Within vdW-DF-cx, tetragonal AcSeI (P4/nmm) is found to have a conventional cell volume of 209.0 Å³, a number of formula units Z of 2 and a volume per atom of 34.83 Å³. rhombohedral KPo4Te3 (R-3m) was studied in r2SCAN+rVV10, where its conventional cell volume (hexagonal axes) equals 870.2 Å³, its number of atoms in the cell equals 24 and its volume per atom equals 36.26 Å³.